Computed values

orthorhombic AuIrTa [No. 44] | DFT-r2SCAN | plasma frequency 4.61 eV | rms Fermi velocity 5.51 ×10⁵ m/s | resistivity times mean free path 13.3 ×10⁻¹⁶ Ω m² | lowest plasma frequency 2.64 eV | highest plasma frequency 5.80 eV | resistivity times mean free path along best axis 8.18 ×10⁻¹⁶ Ω m²
tetragonal Ga2RuCoLa [No. 119] | DFT-r2SCAN | plasma frequency 2.09 eV | rms Fermi velocity 3.10 ×10⁵ m/s | resistivity times mean free path 37.5 ×10⁻¹⁶ Ω m² | lowest plasma frequency 1.85 eV | highest plasma frequency 2.20 eV | resistivity times mean free path along best axis 34.8 ×10⁻¹⁶ Ω m²
tetragonal Ag3Pd4Mg [No. 139] | DFT-r2SCAN | plasma frequency 5.36 eV | rms Fermi velocity 7.39 ×10⁵ m/s | resistivity times mean free path 14.4 ×10⁻¹⁶ Ω m² | lowest plasma frequency 5.33 eV | highest plasma frequency 5.40 eV | resistivity times mean free path along best axis 13.7 ×10⁻¹⁶ Ω m²
orthorhombic Zn2RhZr [No. 59] | DFT-r2SCAN | plasma frequency 4.08 eV | rms Fermi velocity 5.07 ×10⁵ m/s | resistivity times mean free path 15.9 ×10⁻¹⁶ Ω m² | lowest plasma frequency 3.63 eV | highest plasma frequency 4.52 eV | resistivity times mean free path along best axis 15.0 ×10⁻¹⁶ Ω m²
HfRhAu2 [P4/nmm] | DFT-r2SCAN | plasma frequency 5.04 eV | rms Fermi velocity 5.98 ×10⁵ m/s | resistivity times mean free path 12.2 ×10⁻¹⁶ Ω m² | lowest plasma frequency 5.03 eV | highest plasma frequency 5.05 eV | resistivity times mean free path along best axis 11.1 ×10⁻¹⁶ Ω m²
AgSn3Se6 [R3] | r²SCAN+rVV10 | plasma frequency 1.81 eV | rms Fermi velocity 2.33 ×10⁵ m/s | resistivity times mean free path 37.6 ×10⁻¹⁶ Ω m² | lowest plasma frequency 1.16 eV | highest plasma frequency 2.06 eV | resistivity times mean free path along best axis 29.7 ×10⁻¹⁶ Ω m²
Rh2AgZn9 [P4/mmm] | DFT-r2SCAN | plasma frequency 5.90 eV | rms Fermi velocity 8.19 ×10⁵ m/s | resistivity times mean free path 12.1 ×10⁻¹⁶ Ω m² | lowest plasma frequency 4.42 eV | highest plasma frequency 6.52 eV | resistivity times mean free path along best axis 10.0 ×10⁻¹⁶ Ω m²
tetragonal Fe4LaB4 [No. 86] | DFT-r2SCAN | plasma frequency 1.08 eV | rms Fermi velocity 1.07 ×10⁵ m/s | resistivity times mean free path 48.9 ×10⁻¹⁶ Ω m² | lowest plasma frequency 1.03 eV | highest plasma frequency 1.17 eV | resistivity times mean free path along best axis 45.1 ×10⁻¹⁶ Ω m²
tetragonal Ga2ZnNb [No. 119] | DFT-r2SCAN | plasma frequency 4.41 eV | rms Fermi velocity 6.17 ×10⁵ m/s | resistivity times mean free path 16.1 ×10⁻¹⁶ Ω m² | lowest plasma frequency 4.32 eV | highest plasma frequency 4.59 eV | resistivity times mean free path along best axis 15.2 ×10⁻¹⁶ Ω m²
orthorhombic Pb3Pd2RhCe2La [No. 38] | DFT-r2SCAN | plasma frequency 1.90 eV | rms Fermi velocity 2.63 ×10⁵ m/s | resistivity times mean free path 39.4 ×10⁻¹⁶ Ω m² | lowest plasma frequency 1.57 eV | highest plasma frequency 2.41 eV | resistivity times mean free path along best axis 25.5 ×10⁻¹⁶ Ω m²
tetragonal Sn3InSe4 [No. 123] | r²SCAN+rVV10 | plasma frequency 2.88 eV | rms Fermi velocity 7.15 ×10⁵ m/s | resistivity times mean free path 43.7 ×10⁻¹⁶ Ω m² | lowest plasma frequency 2.06 eV | highest plasma frequency 3.21 eV | resistivity times mean free path along best axis 35.1 ×10⁻¹⁶ Ω m²
NaTl3U2S6 [C2/m] | r²SCAN+rVV10 | plasma frequency 0.44 eV | rms Fermi velocity 0.74 ×10⁵ m/s | resistivity times mean free path 234 ×10⁻¹⁶ Ω m² | lowest plasma frequency 0.18 eV | highest plasma frequency 0.67 eV | resistivity times mean free path along best axis 138 ×10⁻¹⁶ Ω m²
monoclinic SnCd3Rb2P4 [No. 8] | r²SCAN+rVV10 | plasma frequency 0.51 eV | rms Fermi velocity 2.65 ×10⁵ m/s | resistivity times mean free path 569 ×10⁻¹⁶ Ω m² | lowest plasma frequency 0.12 eV | highest plasma frequency 0.67 eV | resistivity times mean free path along best axis 347 ×10⁻¹⁶ Ω m²
LaRuGa [Pnma] | DFT-r2SCAN | plasma frequency 3.54 eV | rms Fermi velocity 4.23 ×10⁵ m/s | resistivity times mean free path 17.6 ×10⁻¹⁶ Ω m² | lowest plasma frequency 2.87 eV | highest plasma frequency 4.22 eV | resistivity times mean free path along best axis 11.9 ×10⁻¹⁶ Ω m²
cubic SnNi4Zr [No. 216] | DFT-r2SCAN | plasma frequency 2.77 eV | rms Fermi velocity 2.15 ×10⁵ m/s | resistivity times mean free path 15.4 ×10⁻¹⁶ Ω m² | spin polarisation of current -7 %
Zr4CS5 [C2/m] | DFT-r2SCAN | plasma frequency 3.17 eV | rms Fermi velocity 4.79 ×10⁵ m/s | resistivity times mean free path 25.3 ×10⁻¹⁶ Ω m² | lowest plasma frequency 2.10 eV | highest plasma frequency 4.17 eV | resistivity times mean free path along best axis 16.3 ×10⁻¹⁶ Ω m²